First-principles data

formula & symmetry & method & separation of the closest pair of atoms [Å] \\
\hline
BaPdIn & C2/m & r²SCAN & 2.714 \\